Task: estimate the r2SCAN+rVV10 result for a marcasite-type NiSb2 (110)/cubic Ba2MgWO6 (110) junction (remark: this method failed a lab check: work of separation).
Answer: work of separation 1.00 J/m^2

Q: What does r2SCAN+rVV10 give for a trigonal CaO2H2 (0001)/trigonal CaMg2N2 (0001) junction?
A: The work of separation is 1.76 J/m^2, the shortest interfacial contact distance is 1.03 Å and the interfacial dipole is -0.845 eV.